Computed values

Crystal  Space group  Method  Remark  Energy above hull [meV/atom]  States at Fermi level [per eV per atom]  Unenhanced Sommerfeld coefficient [mJ/(mol K²)]  Density [g/cm³]  Formation energy with spin-orbit coupling [eV/atom]
Ho2ReC2  Pnma, orthorhombic  r2SCAN meta-GGA  4f levels left out  0.0  0.37  4.30  11.06  -0.576